compound; symmetry; method; result
Cs2Bi(CO3)2; C2/m, #12; r²SCAN; ΔEf -1.6 eV/atom
Tl2Pa2Se5; Cmce; r2SCAN+rVV10; "me* (DOS) 3.4 m₀; effective conduction band density of states (300 K) 1.6e+20 per cm³; energy of the next same-spin conduction band above the lowest conduction band 0.03 eV; effective mass of holes 16 m₀; hole DOS effective mass 8.2 m₀; VB effective density of states at 300 K 5.9e+20 per cm³"